First-principles data

According to DFT (r2SCAN), the (0001) surface of HoNbB4 (space group P6/mmm) (remark: on (0001), with the saddle 0.40 eV below the gas) has a r2SCAN activation energy for NH$_3$ dissociation from the gas phase of 0.00 eV.